Computed values

r2SCAN+rVV10 run on Ga3Se4 [P-43m] finished: reflectance dip wavelength = 700 nm, reflectivity at the dip wavelength = 4 %
r2SCAN+rVV10 run on monoclinic Tm₂ErRb₃Te₆ [C2/m, monoclinic] finished: hole effective mass along [100] = 0.37 m₀, hole effective mass along the b axis = 0.37 m₀, hole effective mass m_h* normal to the (001) plane = 2.7 m₀
r2SCAN+U run on hexagonal CrCsF₄ [P-62m, hexagonal] finished: magnetic moment per atom = 0.0 Bohr magnetons per atom
r2SCAN run on orthorhombic Ru₃NiP₂ [Pmc2₁, orthorhombic] finished: interband part of Im ε(ω) at a photon energy of 0.5 eV = 93, interband part of Im ε(ω) at a photon energy of 0.75 eV = 49, interband part of Im ε(ω) at a photon energy of 1 eV = 42, interband part of Im ε(ω) at a photon energy of 1.25 eV = 30, interband part of Im ε(ω) at a photon energy of 1.5 eV = 26, interband part of Im ε(ω) at a photon energy of 2 eV = 24